Simulation summary

## TaP4S4Cl5 (P-1)
r2SCAN+rVV10 results
effective mass of holes in a direction inclined at 5° to [110]: 1.9 m₀
effective mass of holes in a direction inclined at 14° to [1−10]: 2.7 m₀
mh* (⊥ ab plane): 47 m₀

## CaScMgPt2 (I-4m2)
r²SCAN results
K0: 87 GPa

## trigonal ReCl6 (#162), +2% biaxial (0001) strain at constant perpendicular cell length
r2SCAN+rVV10 results
net magnetic moment μ: 0.14 Bohr magnetons per atom

## rhombohedral Ag2Cd3P10 (#160), Se_P, Wyckoff position 9b at (0.18, 0.82, 0.24)
r2SCAN with HSE06 band edges results
donor level (+/0) above Ev: 1.23 eV
donor level (+/0) below Ec: 0.29 eV
acceptor level (0/-) above Ev: 1.32 eV
acceptor level (0/-) below Ec: 0.21 eV

## double perovskite Sr2CaTeO6
r²SCAN results
root-mean-square displacement of Sr along one axis at 0 K: 0.041 angstrom
root-mean-square displacement of Ca along one axis at 0 K: 0.043 angstrom
root-mean-square displacement of Te along one axis at 0 K: 0.028 angstrom
root-mean-square displacement of O along one axis at 0 K: 0.059 angstrom

## tetragonal RbKCdO2 (#107)
GGA-PBEsol results
elastic Debye temperature θD: 212.7 K

## orthorhombic BaTh2ZnP4 (#63)
r2SCAN+rVV10 results
abs(CQ) for Th: 458 MHz
maximum thorium nuclear quadrupole resonance (NQR) frequency: 133 MHz
zz component of the Zn electric-field-gradient tensor in its principal axis system: 1.47 ×10²¹ V/m²
Zn-site field-gradient asymmetry parameter: 0.88
abs(CQ) for Zn: 4.33 MHz
maximum zinc nuclear quadrupole resonance (NQR) frequency: 1.17 MHz

## Y6Zn5Ge (Cmmm)
r²SCAN results
average partial charge on yttrium by Bader partitioning: 1.49 e
average partial charge on zinc by Bader partitioning: -1.39 e
average partial charge on germanium by Bader partitioning: -1.97 e